First-principles data

[Eliashberg theory (on r²SCAN's linear response, with PBEsol's spin-orbit correction)] Hf4Mo4OsTa3 (Amm2): Sommerfeld coefficient γ (r2SCAN, SOC-corrected where applicable) = 15.10 mJ/(mol K²), superconducting transition temperature from anisotropic Eliashberg theory in r2SCAN, including any correction for spin-orbit coupling = 0.0 K, electron-phonon coupling strength from r²SCAN with any correction for spin-orbit interaction = 0.26, Tc from the isotropic Eliashberg equations using r2SCAN with any SOC correction applied = 0.0 K, λep⟨(ħω)²⟩ = 88 meV², logarithmic moment ω_log of the Eliashberg spectral function at the r2SCAN level, after any spin-orbit correction = 16.0 meV
[Eliashberg theory (on r²SCAN's linear response, with PBEsol's spin-orbit correction)] Ca2IrB (R3m): Sommerfeld coefficient γ (r2SCAN, SOC-corrected where applicable) = 7.50 mJ/(mol K²), superconducting transition temperature from anisotropic Eliashberg theory in r2SCAN, including any correction for spin-orbit coupling = 1.6 K, electron-phonon coupling constant = 0.36, isotropic Migdal–Eliashberg critical temperature = 0.0 K, r2SCAN λ⟨ω²⟩ with spin-orbit correction where applied = 308 meV², logarithmic moment ω_log of the Eliashberg spectral function at the r2SCAN level, after any spin-orbit correction = 15.8 meV
[r²SCAN with the coupling to phonons] CuGeZr4 (P4/mcc), spin-orbit: if heavy: Sommerfeld coefficient γ (r2SCAN, SOC-corrected where applicable) = 33.30 mJ/(mol K²)
[Eliashberg theory (on r²SCAN's linear response, with PBEsol's spin-orbit correction)] As3Sc4Te (Cmmm): Sommerfeld coefficient γ (r2SCAN, SOC-corrected where applicable) = 5.94 mJ/(mol K²), superconducting transition temperature from anisotropic Eliashberg theory in r2SCAN, including any correction for spin-orbit coupling = 0.0 K, electron-phonon coupling constant = 0.18, isotropic Migdal–Eliashberg critical temperature = 0.0 K, r2SCAN λ⟨ω²⟩ with spin-orbit correction where applied = 103 meV², logarithmic moment ω_log of the Eliashberg spectral function at the r2SCAN level, after any spin-orbit correction = 21.9 meV
[Eliashberg theory (on r²SCAN's linear response, with PBEsol's spin-orbit correction)] In8PtY2 (P4/mmm): Sommerfeld coefficient γ (r2SCAN, SOC-corrected where applicable) = 13.56 mJ/(mol K²), superconducting transition temperature from anisotropic Eliashberg theory in r2SCAN, including any correction for spin-orbit coupling = 0.3 K, electron-phonon coupling constant = 0.42, isotropic Migdal–Eliashberg critical temperature = 0.3 K, clean-limit λL (r2SCAN, SOC-corrected where applicable) = 52 nm, clean-limit coherence length (r2SCAN, with any SOC correction) = 2469 nm
[r²SCAN with the coupling to phonons] MgSc3Tc15VZr4 (P3m1), spin-orbit: if heavy: Sommerfeld coefficient γ (r2SCAN, SOC-corrected where applicable) = 90.27 mJ/(mol K²)
[r²SCAN with the coupling to phonons] YRh4Cd (F-43m), spin-orbit: if heavy: Sommerfeld coefficient γ (r2SCAN, SOC-corrected where applicable) = 15.75 mJ/(mol K²)
[r²SCAN with the coupling to phonons] C4InZr3 (Pm-3m): Sommerfeld coefficient γ (r2SCAN, SOC-corrected where applicable) = 5.50 mJ/(mol K²)